{"formula": "CaSiBr", "sg": "P-3m1", "xc": "r²SCAN+rVV10", "volume of the unit cell [Å³]": 155.6, "number of atoms in the cell": 6, "volume per atom [Å³]": 25.93}
{"formula": "Ca7Zr3Sb2O18", "sg": "P21/c", "xc": "DFT-r2SCAN", "volume of the conventional unit cell [Å³]": 768.6, "number of atoms in the cell": 60, "volume per atom [Å³]": 12.81}
{"formula": "SrBi₂O₆", "sg": "P-31m", "xc": "MACE-MPA-0 (machine-learned potential)", "cell volume V [Å³]": 151.5, "number of atoms in the cell": 9}
{"formula": "A15 Ti₃Au", "xc": "WC", "unit cell volume [Å³]": 128.6, "number of formula units Z": 2}
{"formula": "CdSnSeTe", "sg": "R3m", "xc": "MACE-MPA-0 (machine-learned potential)", "cell volume V (hexagonal axes) [Å³]": 340.5, "number of formula units Z": 3}
{"formula": "Hf₂Ni₄ZnAl", "sg": "P-3m1", "xc": "PET-OMat-S (machine-learned potential)", "cell volume (8 atoms) [Å³]": 114.8}
{"formula": "Ta₆Pt₇", "sg": "R-3m", "xc": "HISS", "unit-cell volume (hexagonal axes) [Å³]": 636.3, "number of atoms in the cell": 39, "volume per atom [Å³]": 16.31}
{"formula": "Ti2VSi3", "sg": "Amm2", "xc": "AM05", "volume of the unit cell (Z = 2) [Å³]": 163.0}
{"formula": "W₃Re₃Si₂B", "sg": "P-62m", "xc": "DFT-r2SCAN", "unit-cell volume (9 atoms) [Å³]": 119.9}
{"formula": "Y₂CuSi₃", "sg": "Fmmm", "xc": "DFT-r2SCAN", "volume of the conventional unit cell [Å³]": 896.2, "number of atoms in the cell": 48}
{"formula": "NaU₂Cl₆", "sg": "P-3", "xc": "DFT-r2SCAN", "unit-cell volume [Å³]": 219.3, "number of atoms in the cell": 9}
{"formula": "α-germanium monotelluride", "xc": "PET-OMat-S (machine-learned potential)", "conventional cell volume (hexagonal axes) [Å³]": 170.1, "number of atoms in the cell": 6, "volume per atom [Å³]": 28.34}
{"formula": "La₃ScBiSb₃", "sg": "Amm2", "xc": "GAM", "unit-cell volume [Å³]": 554.5, "number of formula units Z": 2}
{"formula": "RbMnSe₂", "sg": "I-4m2", "xc": "DFT-PBEsol", "unit cell volume (8 atoms) [Å³]": 215.3, "volume per atom [Å³]": 26.92}
{"formula": "Hf₃O₈", "sg": "Cmmm", "xc": "DFT (LDA)", "volume of the unit cell [Å³]": 288.2, "number of formula units Z": 2, "volume per atom [Å³]": 13.10}
{"formula": "Y₂CS", "sg": "P6₃/mmc", "xc": "DFT-PBEsol", "unit cell volume (8 atoms) [Å³]": 148.7}